MnFe3Ni12 (space group P4/mmm), on the lattice of MnPd3Ni12
functional: DFT (PBEsol)
C13: 123.4 GPa
C33: 240.7 GPa
C44: 123.8 GPa
largest atomic spin magnetic moment: 3.358 μ_B
isotropic Poisson ratio (VRH): 0.261
polycrystalline P-wave velocity: 5.787 km s⁻¹

rhombohedral In₄CdP₄Se (space group R3m)
functional: DFT (PBEsol)
C13: 38.05 GPa
C33: 116.3 GPa
C44: 23.87 GPa
isotropic Poisson ratio (VRH): 0.307
polycrystalline P-wave velocity: 4.510 km s⁻¹
aggregate shear-wave velocity VS: 2.380 km s⁻¹

tetragonal Ag₂NaCl₃ (space group I4/mmm)
functional: hybrid DFT (HSE06)
C13: 27.64 GPa
C33: 54.36 GPa
C44: 9.66 GPa
isotropic Poisson ratio (VRH): 0.363
polycrystalline P-wave velocity: 3.410 km s⁻¹
aggregate shear-wave velocity VS: 1.582 km s⁻¹

rhombohedral MoCoMn₂O₆ (space group R3)
functional: DFT (PBEsol)
C13: 215.8 GPa
C33: 399.9 GPa
C44: 115.1 GPa
isotropic Poisson ratio (VRH): 0.384
polycrystalline P-wave velocity: 7.021 km s⁻¹
aggregate shear-wave velocity VS: 3.044 km s⁻¹

rhombohedral AgCaSeCl (space group R-3m)
functional: optB88-vdW
remark: doubtful: it relaxed to a cell whose proportions differ from the given one's by over 8%
C13: 39.14 GPa
C33: 38.92 GPa
C44: 29.02 GPa
isotropic Poisson ratio (VRH): 0.332

tetragonal Fe₄CrV₅ (space group P4/mmm)
functional: DFT (r2SCAN)
remark: doubtful
C13: 41.26 GPa
C33: 252.3 GPa
C44: 93.94 GPa
largest atomic spin magnetic moment: 2.571 μ_B
M_orb for the most magnetic atomic species: 0.043 μ_B
isotropic Poisson ratio (VRH): 0.161

rhombohedral Sc₂MgSe (space group R-3m)
functional: hybrid DFT (HSE06)
C13: 39.54 GPa
C33: 88.85 GPa
C44: 39.50 GPa
isotropic Poisson ratio (VRH): 0.285
polycrystalline P-wave velocity: 5.269 km s⁻¹
aggregate shear-wave velocity VS: 2.890 km s⁻¹

rhombohedral AlAuS₂ (space group R-3m)
functional: SG4
C13: 56.40 GPa
C33: 356.9 GPa
C44: 11.16 GPa
isotropic Poisson ratio (VRH): 0.348
polycrystalline P-wave velocity: 4.471 km s⁻¹
aggregate shear-wave velocity VS: 2.158 km s⁻¹

tetragonal SnScAg₂ (space group P4/mmm)
functional: SOGGA
C13: 75.62 GPa
C33: 129.8 GPa
C44: 44.57 GPa
isotropic Poisson ratio (VRH): 0.324
polycrystalline P-wave velocity: 4.232 km s⁻¹
aggregate shear-wave velocity VS: 2.159 km s⁻¹

HgAlPSe (space group R3m)
functional: DFT (PBEsol)
C13: 46.05 GPa
C33: 136.4 GPa
C44: 24.03 GPa
isotropic Poisson ratio (VRH): 0.322
polycrystalline P-wave velocity: 4.217 km s⁻¹
aggregate shear-wave velocity VS: 2.163 km s⁻¹

tetragonal CdAgRbTe₂ (space group I-4m2)
functional: DFT (PBEsol)
C13: 13.98 GPa
C33: 36.01 GPa
C44: 4.53 GPa
isotropic Poisson ratio (VRH): 0.348
polycrystalline P-wave velocity: 2.409 km s⁻¹
aggregate shear-wave velocity VS: 1.163 km s⁻¹

trigonal SnZr₂S₅Se (space group P3m1)
functional: rVV10
C13: 12.96 GPa
C33: 39.69 GPa
C44: 9.78 GPa
isotropic Poisson ratio (VRH): 0.250

UOS (space group P4/nmm)
functional: DFT (r2SCAN)
remark: doubtful
C13: 103.3 GPa
C33: 188.5 GPa
C44: 71.13 GPa
isotropic Poisson ratio (VRH): 0.293
polycrystalline P-wave velocity: 4.950 km s⁻¹
aggregate shear-wave velocity VS: 2.679 km s⁻¹

tetragonal PdIr (space group I4₁/amd), in the IrNi lattice
functional: DFT (r2SCAN)
C13: 456.9 GPa
C33: 801.7 GPa
C44: 259.1 GPa
isotropic Poisson ratio (VRH): 0.332
polycrystalline P-wave velocity: 6.624 km s⁻¹
aggregate shear-wave velocity VS: 3.320 km s⁻¹

Li2CaOSe (space group P4/mmm)
functional: DFT (PBEsol)
C13: 26.50 GPa
C33: 144.7 GPa
C44: 42.83 GPa
isotropic Poisson ratio (VRH): 0.207
polycrystalline P-wave velocity: 6.247 km s⁻¹
aggregate shear-wave velocity VS: 3.798 km s⁻¹

rhombohedral PdTiS₂ (space group R-3m)
functional: DFT (PBEsol)
C13: 84.92 GPa
C33: 392.9 GPa
C44: 15.98 GPa
isotropically averaged Drude plasma energy: 3.784 eV
intraband plasma frequency ωp (E ∥ ab): 3.578 eV
c-axis unscreened plasma energy: 4.168 eV